DFT results

NaPrF4 [P1] / G0W0@r2SCAN (remark: 4f levels left out) / computed E_g (G0W0): 11.72 eV
CaTaF7 [P2_1/m] / r2SCAN meta-GGA / 11 component of the elastic stiffness tensor in Voigt notation: 111 GPa / 12 component of the elastic stiffness tensor in Voigt notation: 41.8 GPa / 13 component of the elastic stiffness tensor in Voigt notation: 38.3 GPa / 22 component of the elastic stiffness tensor in Voigt notation: 87.9 GPa / 23 component of the elastic stiffness tensor in Voigt notation: 59.5 GPa / 33 component of the elastic stiffness tensor in Voigt notation: 113 GPa
Fe2GaB2 [Cmmm] / rMS-RPBEl / total magnetic moment per atom: 0.59 μ_B/atom
TaSSe, sheet / PET-MAD-S 1.6 (machine-learned potential) / average in-plane Young's modulus of the sheet: 77.21 N/m
Ta6PtGa [Pm-3] / r2SCAN meta-GGA / zz component of the Ta electric-field-gradient tensor in its principal axis system: -11.4 ×10²¹ V/m² / (V_xx − V_yy)/V_zz at the Ta site: 0.10 / magnitude of C_Q(Ta): 872 MHz / highest Ta NQR frequency: 187 MHz / zz component of the Pt electric-field-gradient tensor in its principal axis system: 0.00 ×10²¹ V/m² / zz component of the Ga electric-field-gradient tensor in its principal axis system: 0.00 ×10²¹ V/m²
TaMo7 [P4/mmm] / r2SCAN meta-GGA / bulk elastic modulus: 265 GPa
amorphous Ga26Sb20Te54 / r2SCAN+rVV10 (remark: a learned potential made the glass) / phonon heat capacity C_v(500 K) in the harmonic approximation: 0.221 J/g·K / phonon heat capacity C_v(600 K) in the harmonic approximation: 0.222 J/g·K
TiVMo2O6 [R3] / CHGNet 0.3.0 (machine-learned potential) (remark: doubtful: it relaxed to a cell whose proportions differ from the given one's by over 8%) / lowest zone-center optical phonon frequency (negative if imaginary): 106.5 1/cm